Computed values

Within r2SCAN+rVV10, Mn2CrHf2N5 in P2_1/m, no. 11 is found to have a total magnetic moment of 0.00 μB per formula unit.

Within LDA, TiCrFe2S4 in P2/m, no. 10 (remark: another spin order may be lower) is found to have a total spin moment of 7.66 μB per formula unit.

Within r2SCAN+rVV10, CuNi3V4Te8 in Pm, no. 6 (remark: the magnetic order is undecided) is found to have a total magnetic moment of 5.26 μB per formula unit.

ScMnO3 in P2_1/c, no. 14 was studied in HSE06 (remark: not the ground state), where its total spin moment per formula unit equals 4.0 μB.

Within PBEsol+SOC, CoCu5 in Cmmm, no. 65 (remark: another spin order may be lower) is found to have a magnetic moment per formula unit of 1.23 μB.

Rb2K3WO6 in C2/m, no. 12 was studied in r2SCAN, where its magnetic moment equals 1.00 μB per formula unit.

Li2RaBi2 in P4/nmm, no. 129 was studied in r2SCAN+rVV10, where its total spin moment equals 0.00 μB/formula unit.

Within PBE+U, SrFePO5 in C2 (remark: another spin order may be lower) is found to have a total magnetic moment of 1.66 μB per formula unit.

Within r2SCAN, LuFeB4 in Pbam, no. 55 is found to have a total magnetic moment of 0.00 μB per formula unit.

Nd5Ir2Bi in I4/mcm, no. 140 was studied in r2SCAN (remark: 4f moments left out), where its total magnetic moment per formula unit equals 0.37 μB.

Within r2SCAN+rVV10, MgPtTe in F-43m, no. 216 is found to have a total magnetic moment of 0.00 μB/formula unit.

MnFe2Ni4Ga in Amm2, no. 38 was studied in r2SCAN (remark: another spin order may be lower), where its net magnetic moment equals 12.27 μB per formula unit.

Within r2SCAN, MgAlZrN3 in R3m, no. 160 is found to have a magnetic moment of 0.00 μB/formula unit.

Within r2SCAN+rVV10, Ni2SnBr6 in P-31c, no. 163 is found to have a magnetic moment per formula unit of 0.00 μB.

CdCoTe2 in P-4m2, no. 115 was studied in LDA+U, where its net magnetic moment equals 0.00 μB/formula unit.

Mo6CoMn2Ni3 in P4mm, no. 99 was studied in MGGAC (remark: another spin order may be lower), where its magnetic moment per formula unit equals 6.43 μB.

Gd2AsO2 in I4/mmm was studied in SCAN+rVV10 (remark: another spin order may be lower), where its total spin moment equals 13.91 μB/formula unit.

Within r2SCAN, Ce2ThSi6 in P6/mmm, no. 191 is found to have a net moment of 0.00 μB/formula unit.

Within r2SCAN, CsKV2S6 in P1, no. 1 is found to have a total magnetic moment of 0.00 μB/formula unit.

MoInB in Cmcm was studied in r2SCAN+rVV10, where its magnetic moment equals 0.00 μB/formula unit.

Mn2TiO4 in Imma, no. 74 was studied in r2SCAN+U, where its total magnetic moment equals 0.00 μB/formula unit.

Ba4Al5 in P-3m1 was studied in r2SCAN, where its total spin moment equals 0.00 μB per formula unit.

RbKV2H6 in P-6m2, no. 187 was studied in r2SCAN+rVV10, where its net magnetic moment per formula unit equals 0.00 μB.

ZrMoGa3 in Cmmm, no. 65 was studied in r2SCAN, where its total magnetic moment equals 0.00 μB per formula unit.